Computed values

* C18H15Cl3PSb (space group P-1): r2SCAN+rVV10 formation energy relative to the convex hull 150 meV atom⁻¹, energy of cohesion 4.95 eV/atom, calculated density 1.79 g cm⁻³, formation energy per atom including spin-orbit coupling -0.102 eV/atom
* RaSrInSbO6 (space group F-43m, cubic): r2SCAN formation energy relative to the convex hull 32 meV atom⁻¹, energy of cohesion 4.86 eV/atom, calculated density 7.58 g cm⁻³, formation energy per atom including spin-orbit coupling -2.333 eV/atom
* silver(I) hexafluoroarsenate (space group Fm-3m, cubic): r2SCAN m_e* 0.59 mₑ
* MgRhZn2 (space group P4/mmm): r2SCAN shear modulus G 47.2 GPa, E 125 GPa, Poisson ratio 0.33, calculated density 7.47 g cm⁻³, B 120 GPa, universal anisotropy 1.9